{"compound": "barium zirconium fluoride (Ba2ZrF8)", "space_group": "No. 62", "method": "r2SCAN, quasi-harmonic to first order", "mean linear thermal expansion coefficient at room temperature from r2SCAN [×10⁻⁶ K⁻¹]": 24.1, "r2SCAN-calculated mean Grüneisen constant at room temperature": 1.48, "thermal pressure coefficient αK_T at room temperature calculated with r²SCAN [MPa/K]": 3.60}